[r2SCAN] Ba23HgSb8(BO3)8 (P3m1): incompressibility = 45 GPa